DFT results

PbZn6Pd7F42 (R-3) by r²SCAN0 => cell volume V (hexagonal axes) 2070 Å³, number of formula units Z 3, volume per atom 12.32 Å³
TaCo<sub>2</sub> (Fd-3m) by rVV10 => cell volume V (24 atoms) 308.9 Å³, volume per atom 12.87 Å³
Ti<sub>4</sub>Zn<sub>3</sub>Al (Pmmm) by r2SCAN => cell volume V (8 atoms) 124.5 Å³
SrCd<sub>2</sub>P<sub>2</sub> (P-3m1) by r²SCAN-L => cell volume V (Z = 1) 120.6 Å³
MoS<sub>3</sub> (Imma) by SCAN+rVV10 => cell volume V 303.0 Å³, number of atoms in the cell 16
TiTaMo<sub>2</sub> (F-43m) by EAM (force field) => cell volume V (Z = 4) 265.2 Å³
UPtAs (F-43m) by r2SCAN => cell volume V (Z = 4) 275.4 Å³, volume per atom 22.95 Å³
Ru<sub>8</sub>Ge<sub>2</sub>BP (I4mm) by r2SCAN => cell volume V 327.7 Å³, number of formula units Z 2